{"formula": "tetragonal VBa3O5", "sg": "I4/mcm", "xc": "r2SCAN", "magnetic moment per formula unit [μB]": 0.00}
{"formula": "K2Ba2Pt", "sg": "P-3m1", "xc": "r2SCAN", "net magnetic moment [μB per formula unit]": 0.00}
{"formula": "orthorhombic CuPdC4N4", "sg": "Cmcm", "xc": "r2SCAN+rVV10", "net moment per formula unit [μB]": 0.00}
{"formula": "orthorhombic FeCoBa2O5", "sg": "Pma2", "xc": "r2SCAN", "magnetic moment per formula unit [μB]": 0.00}
{"formula": "Pb16PdZr4Ti11O48", "sg": "I4mm", "xc": "r2SCANh", "total magnetic moment per formula unit [μ_B]": 0.00}
{"formula": "tetragonal Bi2Sr3BaO", "sg": "I4mm", "xc": "HSE06", "net magnetic moment [μB/formula unit]": 0.00}
{"formula": "rhombohedral ULaCa2S6", "sg": "R3", "xc": "r2SCAN+rVV10", "total spin moment [μB per formula unit]": 0.00}
{"formula": "trigonal Nb3Mn2CaO9", "sg": "P3c1", "xc": "r2SCAN", "net moment [μB/formula unit]": 7.00}